Calculated properties

Formula, Space group, Theory, Result
cubic ordered InSb₀.₇₅As₀.₂₅, P4̄3m, MACE-MPA-0 (machine-learned potential), volume of the conventional unit cell (8 atoms) 276.1 Å³
L10 PtPd, -, GGA-PBEsol, unit cell volume 29.47 Å³; number of atoms in the cell 2
trigonal Ir₂SnO₆, P3̄1m, r²SCAN+rVV10, volume of the conventional unit cell (Z = 1) 99.72 Å³
triclinic C₁₆H₁₄IN₃S₂, P1, r²SCAN+D3(BJ)-ATM, volume of the unit cell 407.0 Å³; number of formula units Z 1; volume per atom 11.30 Å³
monoclinic GaInO₃, -, PET-OMAD-S (machine-learned potential), unit cell volume 247.7 Å³; number of formula units Z 4
RbNa2, P4/nmm, vdW-DF3-opt2, unit cell volume 314.8 Å³; number of formula units Z 2
rhombohedral In₂ScKBr₆, R3, PET-OMat-S (machine-learned potential), "unit cell volume (hexagonal axes, 30 atoms) 1135 Å³"
tetragonal Mg₂Na₂KH₇, I4/mmm, r²SCAN+rVV10, unit cell volume (24 atoms) 297.8 Å³